| Compound | Space group | Case | Method | Result |
|---|---|---|---|---|
| Mn2ZrSnO6 | R3, No. 146 | T = 600 K | r2SCAN+U | intragranular κ_lat along the a axis (grain size 100 nm) 2.8 W m-1 K-1; grain-interior phonon thermal conductivity parallel to b at 100 nm grain size 2.8 W m-1 K-1; lattice thermal conductivity κ_L of an individual 100 nm crystallite along the c axis 2.7 W m-1 K-1 |
| BaGa2Se4 | I422, No. 97 | T = 600 K | r2SCAN+rVV10 | intragranular κ_lat along the a axis (grain size 100 nm) 0.62 W m-1 K-1; grain-interior phonon thermal conductivity parallel to b at 100 nm grain size 0.62 W m-1 K-1; lattice thermal conductivity κ_L of an individual 100 nm crystallite along the c axis 2.2 W m-1 K-1 |
| KFe2Se3 | Cmcm, No. 63 | T = 300 K | DFT-r2SCAN | intragranular κ_lat along the a axis (grain size 100 nm) 0.24 W m-1 K-1; grain-interior phonon thermal conductivity parallel to b at 100 nm grain size 0.16 W m-1 K-1; lattice thermal conductivity κ_L of an individual 100 nm crystallite along the c axis 1.2 W m-1 K-1 |
| MgBeSe2 | I-42d, No. 122 | T = 300 K | DFT-r2SCAN | intragranular κ_lat along the a axis (grain size 100 nm) 9.2 W m-1 K-1; grain-interior phonon thermal conductivity parallel to b at 100 nm grain size 9.2 W m-1 K-1; lattice thermal conductivity κ_L of an individual 100 nm crystallite along the c axis 8.1 W m-1 K-1 |
| InAlVF6 | P312, No. 149 | T = 300 K | r2SCAN+U | intragranular κ_lat along the a axis (grain size 100 nm) 1.6 W m-1 K-1; grain-interior phonon thermal conductivity parallel to b at 100 nm grain size 1.6 W m-1 K-1; lattice thermal conductivity κ_L of an individual 100 nm crystallite along the c axis 0.49 W m-1 K-1 |
| marcasite-type FeP2 | Pnnm | at 300 K | DFT-r2SCAN | intragranular κ_lat along the a axis (grain size 100 nm) 39 W m-1 K-1; grain-interior phonon thermal conductivity parallel to b at 100 nm grain size 42 W m-1 K-1; lattice thermal conductivity κ_L of an individual 100 nm crystallite along the c axis 51 W m-1 K-1 |
| Ba4TeS3 | Cmmm, No. 65 | T = 600 K | r2SCAN+rVV10 | intragranular κ_lat along the a axis (grain size 100 nm) 1.1 W m-1 K-1; grain-interior phonon thermal conductivity parallel to b at 100 nm grain size 0.91 W m-1 K-1; lattice thermal conductivity κ_L of an individual 100 nm crystallite along the c axis 1.1 W m-1 K-1 |
| Na2PdC2 | P-3m1, No. 164 | T = 300 K | DFT-r2SCAN | lattice thermal conductivity κ_L of an individual 100 nm crystallite along the c axis 11 W m-1 K-1 |